Computed values

Formula  Symmetry  Method  Bulk modulus B [GPa]
In6SbPTe4  C2/m  r2SCAN meta-GGA  52
Y3Cu2Ag4 intermetallic  #12  r2SCAN meta-GGA  73
Cu3Ga intermetallic  #221  HSE06 hybrid DFT  124
calcium lanthanum copper selenide Ca2LaCuSe4  #63  r2SCAN+rVV10  61
cesium niobium bromide Cs3Nb2Br9  #194  r2SCAN+rVV10  16
Y3IrAu2Zn3  P-62m  r2SCAN meta-GGA  97
YCuO2  P-6m2  r2SCAN+U  120
C4H8Br4O2Sn  #60  r2SCAN+rVV10  16